DFT results

| compound | symmetry | theory | result |
|---|---|---|---|
| SrDy₂O₄ | Pnma | r²SCAN | cell volume V (28 atoms) 408.5 Å³ |
| TiV₅Pt₂ | P-4m2 | r²SCAN | unit-cell volume (8 atoms) 112.0 Å³; volume per atom 14.01 Å³ |
| ScHfSi | Fmmm | r²SCAN | unit cell volume (Z = 8) 461.5 Å³ |
| La₄Cu₃MoO₁₂ | Im-3m | r²SCAN | volume of the unit cell (Z = 2) 486.8 Å³ |